First-principles data

Task: estimate the LAK result for AlB2 (space group P6/mmm).
Answer: unit cell volume 25.21 Å³, number of formula units Z 1 and volume per atom 8.402 Å³

Q: What does DFT-PBEsol give for GaInAs2 (space group R-3m)?
A: The cell volume (hexagonal axes) is 246.8 Å³ and the number of atoms in the cell is 12.

Task: estimate the DFT-PBEsol result for NbRh4Al5 (space group P4/mmm).
Answer: unit cell volume (Z = 1) 137.8 Å³ and volume per atom 13.78 Å³

Task: estimate the DFT-PBEsol result for AgPbF6 (space group P-1).
Answer: volume of the conventional unit cell 131.5 Å³, number of formula units Z 1 and volume per atom 16.44 Å³

Task: estimate the MACE-MPA-0 (machine-learned potential) result for Ir4Rh4Zn4AlIn3 (space group P-43m).
Answer: unit-cell volume 241.5 Å³ and number of formula units Z 1

Task: estimate the PET-OMat-S (machine-learned potential) result for Ba2LaCo3O7 (space group Pmmm).
Answer: cell volume 187.2 Å³ and number of formula units Z 1

Q: What does DFT-r2SCAN give for LiMgInO3 (space group Imm2)?
A: The conventional cell volume (12 atoms) is 122.8 Å³.

Task: estimate the DFT-r2SCAN result for BaMg2 (space group P63/mmc).
Answer: unit cell volume (12 atoms) 407.3 Å³

Q: What does r2SCAN+rVV10 give for Ca(HSO4)2·H2O (space group C2/c)?
A: The volume of the conventional unit cell is 752.6 Å³ and the number of formula units Z is 4.

Task: estimate the DFT-r2SCAN result for AgF2 (space group I41/a).
Answer: volume of the unit cell 504.7 Å³, number of formula units Z 8 and volume per atom 21.03 Å³

Task: estimate the r2SCAN+rVV10 result for MnTa2S6 (space group P-1).
Answer: unit cell volume 190.4 Å³ and number of formula units Z 1

Q: What does HISS+SOC give for Zr2PtNi3Si4 (space group P-4m2)?
A: The volume of the conventional unit cell (10 atoms) is 138.2 Å³.

Q: What does r2SCAN+D3(BJ) give for BiSbSeTe2 (space group R3m)?
A: The cell volume V (hexagonal axes, 30 atoms) is 953.0 Å³.

Q: What does DFT-PBE give for InTe (space group Fm-3m)?
A: The cell volume is 248.5 Å³, the number of atoms in the cell is 8 and the volume per atom is 31.06 Å³.

Q: What does rVV10 give for WPt2SSe5 (space group P3m1)?
A: The cell volume V is 196.6 Å³ and the number of atoms in the cell is 9.

Q: What does DFT-r2SCAN give for Sc3Ni8Si4 (space group Fm-3m)?
A: The unit cell volume is 1506 Å³ and the number of formula units Z is 8.

Task: estimate the MACE-MPA-0 (machine-learned potential) result for RbBeP (space group P63/mmc).
Answer: volume of the unit cell (6 atoms) 135.8 Å³

Q: What does DFT-PBEsol give for CoNi4Fe3 (space group I4/mmm) (remark: doubtful)?
A: The cell volume (Z = 2) is 171.0 Å³.

Q: What does DFT-r2SCAN give for Fe5GeSi4 (space group R-3m)?
A: The unit-cell volume (hexagonal axes) is 633.6 Å³ and the number of formula units Z is 6.

Q: What does r2SCAN+rVV10 give for Ta5Cr2 (space group C2/m)?
A: The cell volume is 224.5 Å³ and the number of formula units Z is 2.

Task: estimate the HSEsol result for Cu12Sb4S13 (space group I-43m).
Answer: volume of the unit cell (Z = 2) 1076 Å³

Task: estimate the DFT-HSE06 result for TaW5Re (space group Fmm2).
Answer: unit cell volume 445.3 Å³ and number of atoms in the cell 28

Q: What does PET-OMat-S+D3(BJ) (machine-learned potential) give for YAl5N6 (space group P3m1)?
A: The unit cell volume is 137.9 Å³ and the number of atoms in the cell is 12.

Task: estimate the DFT-r2SCAN result for PdCu (space group R-3m).
Answer: unit cell volume (hexagonal axes, Z = 3) 80.49 Å³

Q: What does DFT (LDA) give for orthorhombic GeS (space group Pnma)?
A: The unit cell volume is 150.7 Å³ and the number of atoms in the cell is 8.

Q: What does DFT-r2SCAN give for Ca3HfO5 (space group P21/c)?
A: The cell volume is 481.0 Å³, the number of atoms in the cell is 36 and the volume per atom is 13.36 Å³.

Q: What does PET-MAD-S 1.6 (machine-learned potential) give for Ag3AuCd2Ge2S4Se4 (space group C2)?
A: The unit cell volume (32 atoms) is 792.1 Å³.

Q: What does PET-OMat-S (machine-learned potential) give for InGaAlAs3 (space group P3m1)?
A: The conventional cell volume (6 atoms) is 153.6 Å³.

Q: What does DFT-r2SCAN give for Mg3TiRh4 (space group P4/mmm)?
A: The conventional cell volume is 116.7 Å³ and the number of formula units Z is 1.

Task: estimate the MS2 result for CdSiBr6 (space group R-3).
Answer: unit cell volume (hexagonal axes, 24 atoms) 653.9 Å³

Task: estimate the r2SCAN+rVV10 result for CsLiCeCl6 (space group P-31c).
Answer: conventional cell volume (18 atoms) 601.9 Å³

Q: What does DFT-PBEsol give for rock salt AgF?
A: The cell volume V (8 atoms) is 116.3 Å³.